First-principles data

Task: estimate the r2SCAN result for MgCdO2 [R3m].
Answer: lowest optical phonon frequency at Γ (imaginary shown as negative) 88.00 1/cm

Q: What does r2SCAN give for La3YSc4Sb4 [I4mm] (+3.6% shear strain between [001] and [100])?
A: The lowest optical phonon frequency at Γ (imaginary shown as negative) is 75.17 1/cm.

Task: estimate the LDA result for Mn3SnGe2 [P6/mmm].
Answer: lowest optical phonon frequency at Γ (imaginary shown as negative) 100.6 1/cm

Q: What does LDA give for I2Br [C2] (+3% uniaxial strain along [010])?
A: The lowest optical phonon frequency at Γ (imaginary shown as negative) is 30.01 1/cm.

Task: estimate the PBEsol result for HfO2 [Pca21] (-3% uniaxial strain along [001]).
Answer: lowest optical phonon frequency at Γ (imaginary shown as negative) 129.1 1/cm, average κL at room temperature 13.33 W m⁻¹ K⁻¹ and isotopically pure lattice thermal conductivity κ_pure at room temperature, averaged over x, y and z 13.38 W m⁻¹ K⁻¹
In the lab, unstrained HfO2 (phase not stated) shows a thermal conductivity of 1.67 W/(m K) (311 K).

Task: estimate the PET-OMAD-S (machine-learned potential) result for IrAgCu3 [Cm] (+3.6% biaxial strain in the (001) plane, other dimensions held).
Answer: lowest optical phonon frequency at Γ (imaginary shown as negative) 51.55 1/cm

Q: What does PET-MAD-S 1.6 (machine-learned potential) give for HfTiAu₂ [P4mm]?
A: The lowest optical phonon frequency at Γ (imaginary shown as negative) is 97.09 1/cm.

Q: What does PBEsol give for KAcTe₂ [P6₃/mmc]?
A: The lowest optical phonon frequency at Γ (imaginary shown as negative) is 22.19 1/cm, the relative permittivity εr (electronic contribution, averaged over directions) is 6.005, the static refractive index n(0) averaged over directions is 2.450 and the birefringence n∥ − n⊥ relative to the optic axis is -0.294.

Task: estimate the PBEsol result for SnSi₆C [Pm] (biaxially strained by -1.5% in the (100) plane) (remark: doubtful).
Answer: lowest optical phonon frequency at Γ (imaginary shown as negative) 36.53 1/cm

Q: What does r2SCAN give for RhPdO₂ delafossite?
A: The lowest optical phonon frequency at Γ (imaginary shown as negative) is 143.3 1/cm.

Task: estimate the PBEsol result for AgZnGaSe₃ [Cm].
Answer: lowest optical phonon frequency at Γ (imaginary shown as negative) 34.81 1/cm, average κL at room temperature 2.712 W m⁻¹ K⁻¹ and isotopically pure lattice thermal conductivity κ_pure at room temperature, averaged over x, y and z 2.736 W m⁻¹ K⁻¹

Q: What does LDA give for SnAs₂Te₄ [R3̄m]?
A: The lowest optical phonon frequency at Γ (imaginary shown as negative) is 42.02 1/cm.

Q: What does r2SCAN give for Zr₂Ir₃Cd₂ [R3̄m] (-2.4% [11̄00] uniaxial strain)?
A: The lowest optical phonon frequency at Γ (imaginary shown as negative) is 71.71 1/cm.

Task: estimate the r2SCAN result for Hf₃ZrN₃ [R3m].
Answer: lowest optical phonon frequency at Γ (imaginary shown as negative) 55.53 1/cm

Q: What does HSE06 give for FeNiAl₂ [P4/mmm]?
A: The lowest optical phonon frequency at Γ (imaginary shown as negative) is 198.7 1/cm.

Q: What does PBEsol give for Ge₂BiSbSe₅ [Cm] (+1% strain along the [100] axis, no transverse cell relaxation)?
A: The lowest optical phonon frequency at Γ (imaginary shown as negative) is -47.66 1/cm.